Computed values

At the r2SCAN level, the hexagonal IrB (10-10) surface [P-6m2] shows a surface energy per unit area of 1.99 J/m^2.

According to r2SCAN, Ag3In3SnS8 [R-3m] has an energy separation between the two highest valence bands of 0.00 eV.

At the r2SCAN level, monoclinic LiN3 [C2/m] shows a calculated direct band gap of 4.62 eV.

At the r2SCAN level, tetragonal CaMg3Pd4 [P4/mmm] shows an abs. cross section per particle volume (small sphere in water, 400–700 nm) of 32 μm²/μm³ and an abs. cross section per particle volume (small sphere in water, 700–1350 nm) of 3.5 μm²/μm³.